First-principles data

* Au5Pd4Y in C2/m: DFT-r2SCAN ω_p 4.29 eV, rms electron group velocity at E_F 6.27 ×10⁵ m/s, resistivity–mean free path product (ρλ) 18.1 ×10⁻¹⁶ Ω m², ω_p,min 3.64 eV, max. plasma freq. 4.70 eV, product of bulk resistivity and mean free path (ρ_0λ) along the optimal axis 15.4 ×10⁻¹⁶ Ω m²
* In4Y3Sr in P4/mmm: DFT-r2SCAN unscreened Drude plasma frequency ħω_p 4.04 eV, lowest plasmon excitation energy 11.98 eV, −ε′/ε″ (633 nm) 0.01, solar absorptance of an opaque sample 41 %, T_vis of a 10 nm film 17 %, hyperbolic bandwidth 0.00 eV